| formula | space group | method | remark | result |
|---|---|---|---|---|
| MgTeO$_{4}$ | #30 | r²SCAN+rVV10 | - | volume of the unit cell 130.3 Å³; number of atoms in the cell 12 |
| calcite-type GaBO3 | R-3c | DFT-PBE | - | volume of the unit cell (hexagonal axes, Z = 6) 269.3 Å³; volume per atom 8.975 Å³ |
| WMoBaK$_{2}$O$_{8}$ | #160 | r²SCAN-L | - | volume of the unit cell (hexagonal axes) 669.3 Å³; number of formula units Z 3 |
| GeCO$_{4}$ | #5 | DFT-PBE | - | volume of the unit cell 347.3 Å³; number of formula units Z 4; volume per atom 14.47 Å³ |
| Hg$_{2}$Fr$_{8}$As$_{3}$P | #6 | DFT-PBEsol | doubtful: the cell isn't fully relaxed | volume of the unit cell 654.9 Å³; number of formula units Z 1 |
| InGeTe$_{3}$ | #162 | DFT-HSE06 | - | volume of the unit cell 342.7 Å³; number of formula units Z 2; volume per atom 34.27 Å³ |
| InKBr$_{2}$ | #62 | r²SCAN+rVV10 | - | volume of the unit cell 531.7 Å³; number of atoms in the cell 16 |
| RuZnCuO$_{4}$ | #74 | r²SCAN+U | - | volume of the unit cell 306.6 Å³; number of atoms in the cell 28 |
| HgMg$_{2}$CdSTe$_{3}$ | #25 | MACE-MPA-0 (machine-learned potential) | - | volume of the unit cell 265.1 Å³; number of formula units Z 1; volume per atom 33.14 Å³ |
| 1T-HfTe$_{2}$ | - | rVV10 | - | volume of the unit cell 94.03 Å³; number of atoms in the cell 3 |
| La2SbTe | Fd-3m | PET-MAD-S 1.6 (machine-learned potential) | - | volume of the unit cell (Z = 16) 2217 Å³ |
| Ga$_{2}$SrO$_{4}$ | #5 | MS-B86bl | - | volume of the unit cell (28 atoms) 422.3 Å³ |
| AgYLaSr | #99 | optPBE-vdW | - | volume of the unit cell (4 atoms) 133.2 Å³; volume per atom 33.30 Å³ |
| HfSrO$_{3}$ | #62 | r²SCAN+D3(BJ)-ATM | - | volume of the unit cell 271.5 Å³; number of atoms in the cell 20; volume per atom 13.57 Å³ |
| AlCo$_{2}$Mo | #225 | DFT-PBEsol | - | volume of the unit cell (Z = 4) 196.7 Å³ |
| Th$_{2}$CaBr$_{6}$ | #12 | r²SCAN+rVV10 | - | volume of the unit cell 557.8 Å³; number of atoms in the cell 18 |